Computed values

1. ZnPt$_3$SrB (P6/mmm, #191): r2SCAN field gradient Vzz (Zn) -7.50 ×10²¹ V/m², field gradient's asymmetry (Zn) 0.00, quadrupole coupling size (Zn) 22.1 MHz, highest NQR line (Zn) 6.64 MHz
2. Pt$_6$Si$_5$(001) deposited on TiC(100): r2SCAN+rVV10 work of separation 2.77 J/m², shortest distance across 1.90 Å, contact potential 0.573 eV
3. Ca3PbSn4O12 (Pm): r2SCAN density 6.51 g/cm³, energy above competing phases 25 meV/atom, cohesive energy 5.07 eV/atom
4. Ba2IrPdZn6 (Fm-3m): r2SCAN states at the Fermi level per eV per atom of its element (Ba 5d) 0.47, states at the Fermi level per eV per atom of its element (Ir 5d) 0.087, states at the Fermi level per eV per atom of its element (Pd 4d) 0.071, states at the Fermi level per eV per atom of its element (Zn 3d) 0.004
5. CuAuPt$_2$ (P4/mmm, #123): EAM (force field) shear modulus (Hill average) 61.11 GPa, Young's modulus (Hill average) 168.4 GPa, elastic constant C11 275.9 GPa, elastic constant C12 195.0 GPa, elastic constant C13 209.1 GPa, elastic constant C33 297.3 GPa
6. MgCl$_2$·2H$_2$O (C2/m, #12): r2SCAN+rVV10 hole mass (at 31° from a) 0.85 m_e, hole mass (at 31° from the normal to the ab plane) 2.8 m_e, hole mass (along b) 14 m_e
7. Al$_2$S$_2$Se (I4$_1$md, #109): AK13 mean electronic relative permittivity 3.817, long-wavelength refractive index (mean over directions) 1.954, birefringence (extraordinary less ordinary index) -0.039
8. LiVO$_5$Te (P2$_1$2$_1$2$_1$, #19), lithium vacancy (Vac$_\text{Li}$), optimal growth conditions for forming the defect: r2SCAN with HSE06 band edges formation energy with Fermi level in mid gap 0.90 eV
9. BiAc$_3$Cs$_4$S$_8$ (R$\bar{3}$m, #166): r2SCAN+rVV10 shifted to the HSE06 gap refractive index at 589 nm (across c) 2.38, refractive index at 589 nm (along c) 2.25
10. Cs2KPmCl6 (P21/c): r2SCAN+rVV10 hole mass (along b) 15 m_e, hole mass (at 6° from the normal to the ab plane) 18 m_e, hole mass (at 6° from a) 28 m_e
11. Ag$_2$SrGeSeS$_3$ (P1, #1): HSE06 + SOC undoped Seebeck coefficient with scattering by density of states (600 K) -606 μV/K, undoped Seebeck coefficient with scattering by density of states (900 K) -351 μV/K
12. Si-I, zinc–zinc defect pair (ZnSi–ZnSi): HSE06 transition level above valence band (+1/0) 0.02 eV, transition level below conduction band (+1/0) 1.12 eV, transition level above valence band (0/-1) 0.29 eV, transition level below conduction band (0/-1) 0.86 eV, transition level above valence band (-1/-2) 0.59 eV, transition level below conduction band (-1/-2) 0.56 eV
13. MoHf$_4$Ge$_3$ (I4/mcm, #140), (001) slab: r2SCAN surface energy 1.90 J/m²
14. C$_{10}$H$_{16}$O$_{10}$Zn (P$\bar{1}$, #2): r2SCAN+rVV10 shifted to the HSE06 gap refractive index at long wavelengths 1.68, electronic permittivity 2.82, refractive index at 589 nm 1.71, birefringence at long wavelengths 0.281, birefringence at 589 nm 0.308, Abbe number 30
15. In$_3$Pt$_2$ (P$\bar{3}$m1, #164): r2SCAN+SOC density of states within about 0.4 eV of the Fermi level 0.229 states/eV per atom
16. Mo$_5$NbTi (Fmm2, #42): v2-sregTM density of states within about 0.2 eV of the Fermi level 0.837 states/eV per atom